Calculated properties

Q: What does r2SCAN+U and HSE06 give for CaMg6VO8 (P4/mmm)?
A: The strongest IR peak position is 312 1/cm, the IIR of the strongest band is 4607 km/mol, the total infrared intensity is 9876 km/mol and the highest polar LO phonon frequency is 724 1/cm.

Q: What does OFR2 give for Pt3Cd2Cu (P-3m1)?
A: The E_f is -0.2 eV/atom.

Task: estimate the r²SCAN result for Pd3Bi2S2(211) (I213) (Pd-terminated, with S beneath).
Answer: work function φ 4.7 eV

Q: What does r²SCAN give for TiMnNiGa (F-43m)?
A: The maximum local spin magnetic moment μ_spin within a sphere is 3.17 μ_B.

Q: What does r2SCAN+rVV10 with HSE06 band edges give for La on Ba's site in Ba2YGaTe5 (Cmc21) (site 4a at 0 0.13 0.36, in the growth that favours it most)?
A: The ΔEf(q = +1) with the Fermi energy at the VBM is -0.80 eV and the ΔEf(q = 0) with the Fermi energy at the VBM is 0.27 eV.

Q: What does r2SCAN+rVV10 give for TaO2(100) with a NiS(10-11) overlayer?
A: The shortest film–substrate distance is 1.96 angstrom.

Task: estimate the HSE06+BSE result for CClF3 (Cmc21) (pressurized to 3 GPa).
Answer: Eb (lowest direct exciton) 3.744 eV, energy of the first bright exciton 7.183 eV and 589 nm refractive index with excitonic contributions included 1.578

Task: estimate the r²SCAN result for Hf2Mo3Si (P63/mmc).
Answer: C_abs/V of a small sphere in water (400–700 nm) 10 μm²/μm³ and C_abs/V of a small sphere in water (700–1350 nm) 3.8 μm²/μm³

Q: What does HISS give for HgInPSe(11-20) (R3m) (8.4 Å slab)?
A: The E_vac − E_VBM is 6.1 eV.

Task: estimate the rVV10 result for NaTaOCl4 (C2) (ε_biax = -0.8% in the (100) plane).
Answer: longest O bond length in the first coordination shell 1.927 angstrom and out-of-plane strain normal to (100) 0.504 %

Task: estimate the PBEsol result for Ag (Pnnm).
Answer: net spin moment 0.0 Bohr magnetons per atom

Q: What does r2SCAN with spin–orbit coupling give for SnGe3Te4 (R3m) (remark: The undoped crystal's own electrons and holes change the coefficient by 10 μV/K or more up to 10¹⁸ per cm³ at 300 K, up to 10¹⁹ at 600 K and up to 10¹⁹ at 900 K, and the second set's often at heavier doping and lower temperature too. Those values hang on the gap, and on giving electrons and holes the same relaxation time. r2SCAN usually makes a gap too narrow. HSE06 gives these bands a gap of 0.17 eV)?
A: The Seebeck coefficient at zero doping and T = 300 K is 54 μV K⁻¹, the Seebeck coefficient at zero doping and T = 600 K is 25 μV K⁻¹ and the Seebeck coefficient at zero doping and T = 900 K is 40 μV K⁻¹.

Task: estimate the r²SCAN result for YSn (Cmcm).
Answer: lowest optical phonon frequency at Γ (imaginary shown as negative) 72.26 1/cm

Task: estimate the r2SCAN+U+rVV10 result for MnI2 (P-3m1) (at 300 K).
Answer: intragranular κ_lat along the a axis (grain size 100 nm) 2.1 W/m-K, lattice thermal conductivity κL of an individual 100 nm crystallite along the b axis 2.1 W/m-K and lattice thermal conductivity κL of an individual 100 nm crystallite along the c axis 0.39 W/m-K

Task: estimate the PBEsol result for Sr2AlNbO6 (I4/m) (remark: without LO-TO splitting).
Answer: highest-frequency Γ mode without LO–TO splitting 835 1/cm

Q: What does r²SCAN give for Sc4MgIn5 (P4/mmm)?
A: The maximum local spin magnetic moment μ_spin within a sphere is 0.42 μ_B.

Task: estimate the r²SCAN result for TaV2W3Mo6 (Cmmm).
Answer: principal EFG component Vzz at the Ta site 2.20 ×10²¹ V/m², electric field gradient asymmetry η at the tantalum nucleus 0.16, unsigned quadrupole coupling constant (QCC) of Ta 169 MHz, highest pure quadrupole resonance frequency of tantalum 36.1 MHz, principal EFG component Vzz at the V site 0.44 ×10²¹ V/m² and electric field gradient asymmetry η at the vanadium nucleus 0.23

Task: estimate the HSE06 result for a pair made of a substitutional Fe impurity at the Ga site and a substitutional Mg impurity at the Ga site in β-Ga2O3 (C2/m).
Answer: (+1/0) level relative to the valence band maximum 0.65 eV, (+1/0) level's depth below the conduction band minimum 3.53 eV, (0/-1) level relative to the valence band maximum 1.19 eV and (0/-1) level's depth below the conduction band minimum 3.00 eV

Task: estimate the r2SCAN+rVV10 result for Ba2Sb3 (Immm).
Answer: principal EFG component Vzz at the Ba site 4.31 ×10²¹ V/m², electric field gradient asymmetry η at the barium nucleus 0.55, unsigned quadrupole coupling constant (QCC) of Ba 24.6 MHz and highest pure quadrupole resonance frequency of barium 12.9 MHz

Task: estimate the PBEsol+D3 result for K3Bi3Te2SSe3 (Cm) (remark: doubtful: it includes the strain energy of another functional's geometry).
Answer: E_f -0.7 eV/atom

Q: What does r2SCAN+D3(BJ) give for Ag2CuAlSn (Fmm2)?
A: The E_f is 0.2 eV/atom.

Q: What does r²SCAN give for CaRhCu (Imma)?
A: The interband contribution to ε2 at 0.5 eV is 66, the interband contribution to ε2 at 0.75 eV is 41, the interband contribution to ε2 at 1 eV is 31, the interband contribution to ε2 at 1.25 eV is 32, the interband contribution to ε2 at 1.5 eV is 28 and the interband contribution to ε2 at 2 eV is 18.

Task: estimate the r2SCAN+rVV10 and r2SCAN result for Sr4BiAsO (I4mm) (remark: signs depend on the cell's orientation).
Answer: piezo constant e15 -0.02 C m⁻², piezo constant e31 -0.07 C m⁻² and piezo constant e33 0.59 C m⁻²

Q: What does HSE06 give for RbTaTeO6 (P2/c)?
A: The net spin moment is 0.0 Bohr magnetons per atom.